Computed values

tetragonal SrZrN2 in P4/nmm, #129
functional: r²SCAN
electron Frohlich coupling: 1.46
electron polaron binding: 75 meV
electron polaron mass: 0.59 m_e
hole Frohlich coupling: 1.95
hole polaron binding: 100 meV
hole polaron mass: 1.1 m_e

monoclinic AgBi(CO3)2 in C2/c, #15
functional: r²SCAN
electron Frohlich coupling: 4.94
electron polaron binding: 211 meV
hole Frohlich coupling: 7.98
mean longitudinal polar phonon: 41 meV

tetragonal Y2O2Te (yttrium oxytelluride) in I4/mmm, #139
functional: r²SCAN
electron Frohlich coupling: 3.69
electron polaron binding: 139 meV
electron polaron mass: 4.8 m_e
hole Frohlich coupling: 2.08
hole polaron binding: 75 meV
hole polaron mass: 0.90 m_e

triclinic C8H22Al2F2N2O8P2 in P-1, #2
functional: r2SCAN+rVV10 and r2SCAN
electron Frohlich coupling: 3.58
electron polaron binding: 173 meV
electron polaron mass: 2.5 m_e
hole Frohlich coupling: 11.5
mean longitudinal polar phonon: 46 meV

rhombohedral RbSn2(PO4)3 in R-3, #148
functional: r²SCAN
electron Frohlich coupling: 2.41
electron polaron binding: 157 meV
electron polaron mass: 0.84 m_e
mean longitudinal polar phonon: 63 meV

HfSeS in P3m1
functional: r2SCAN+rVV10 and r2SCAN
electron Frohlich coupling: 1.46
electron polaron binding: 42 meV
electron polaron mass: 0.83 m_e
hole Frohlich coupling: 1.11
hole polaron binding: 31 meV
hole polaron mass: 0.51 m_e

Ba4Nb2TeO12 in R3m
functional: r²SCAN
electron Frohlich coupling: 3.82
electron polaron binding: 235 meV
hole Frohlich coupling: 6.99
mean longitudinal polar phonon: 59 meV

orthorhombic RbBaPS4 in Pnma, #62
functional: r2SCAN+rVV10 and r2SCAN
electron Frohlich coupling: 3.33
electron polaron binding: 67 meV
electron polaron mass: 1.4 m_e
hole Frohlich coupling: 4.84
hole polaron binding: 101 meV
mean longitudinal polar phonon: 19 meV

SrSeO4 in P21/c
functional: r²SCAN
electron Frohlich coupling: 3.23
electron polaron binding: 139 meV
electron polaron mass: 1.1 m_e
mean longitudinal polar phonon: 41 meV

RbSr(CO3)F in P-6m2
functional: r²SCAN
electron Frohlich coupling: 4.33
electron polaron binding: 176 meV
electron polaron mass: 1.7 m_e
hole Frohlich coupling: 9.68
mean longitudinal polar phonon: 38 meV

rhombohedral Ba3LaRhO6 in R-3c, #167
functional: r²SCAN
electron Frohlich coupling: 3.72
electron polaron binding: 182 meV
electron polaron mass: 4.6 m_e
hole Frohlich coupling: 5.35
hole polaron binding: 269 meV
mean longitudinal polar phonon: 47 meV

hexagonal Al(IO3)3 (aluminum iodate) in P63, #173
functional: r²SCAN
electron Frohlich coupling: 1.86
electron polaron binding: 126 meV
electron polaron mass: 1.2 m_e
mean longitudinal polar phonon: 66 meV

hexagonal LuCuO2 in P63/mmc, #194
functional: r²SCAN
electron Frohlich coupling: 1.56
electron polaron binding: 83 meV
electron polaron mass: 0.92 m_e
hole Frohlich coupling: 4.20
hole polaron binding: 237 meV
hole polaron mass: 14 m_e

orthorhombic Ag3AsS4 (silver thioarsenate) in Pmn21, #31
functional: r²SCAN
electron Frohlich coupling: 0.364
electron polaron binding: 8.8 meV
electron polaron mass: 0.19 m_e
hole Frohlich coupling: 0.844
hole polaron binding: 20 meV
hole polaron mass: 0.99 m_e

cristobalite silica in P41212, #92
functional: r²SCAN
electron Frohlich coupling: 1.73
electron polaron binding: 183 meV
electron polaron mass: 0.75 m_e
hole Frohlich coupling: 3.62
hole polaron binding: 395 meV
hole polaron mass: 5.1 m_e

tetragonal Cu2GaAlSe4 in I-42m, #121
functional: r²SCAN
electron Frohlich coupling: 0.181
electron polaron binding: 6.1 meV
electron polaron mass: 0.12 m_e
hole Frohlich coupling: 0.410
hole polaron binding: 14 meV
hole polaron mass: 0.69 m_e

tetragonal Be2SnSiAs4 in I-4, #82
functional: r²SCAN
electron Frohlich coupling: 0.130
electron polaron binding: 4.9 meV
electron polaron mass: 0.31 m_e
hole Frohlich coupling: 0.127
hole polaron binding: 4.8 meV
hole polaron mass: 0.28 m_e

Si5O(PO4)6 in R-3
functional: r²SCAN
electron Frohlich coupling: 1.91
electron polaron binding: 207 meV
electron polaron mass: 0.79 m_e
hole Frohlich coupling: 6.01
mean longitudinal polar phonon: 106 meV

trigonal Cs2ZrF6 (cesium hexafluorozirconate) in P-3m1, #164
functional: r²SCAN
electron Frohlich coupling: 16.3
hole Frohlich coupling: 30.5
mean longitudinal polar phonon: 31 meV

monoclinic Cu2ZnGeTeS3 in Cm, #8
functional: r²SCAN
electron Frohlich coupling: 0.163
electron polaron binding: 5.4 meV
electron polaron mass: 0.14 m_e
hole Frohlich coupling: 0.340
hole polaron binding: 11 meV
mean longitudinal polar phonon: 33 meV

orthorhombic Ag3PSe4 in Pmn21, #31
functional: r²SCAN
electron Frohlich coupling: 0.446
electron polaron binding: 7.0 meV
electron polaron mass: 0.20 m_e
hole Frohlich coupling: 1.18
hole polaron binding: 19 meV
hole polaron mass: 1.4 m_e

monoclinic Zn3SeS2 in Cc, #9
functional: r²SCAN
electron Frohlich coupling: 0.479
electron polaron binding: 18 meV
electron polaron mass: 0.19 m_e
hole Frohlich coupling: 0.996
hole polaron binding: 39 meV
mean longitudinal polar phonon: 38 meV

monoclinic BiCrO4F in C2/m, #12
functional: r²SCAN
electron Frohlich coupling: 5.86
hole Frohlich coupling: 5.23
hole polaron binding: 254 meV
mean longitudinal polar phonon: 45 meV

trigonal SrTiTeO6 in P312, #149
functional: r²SCAN
electron Frohlich coupling: 2.94
electron polaron binding: 191 meV
electron polaron mass: 1.8 m_e
hole Frohlich coupling: 7.60
mean longitudinal polar phonon: 65 meV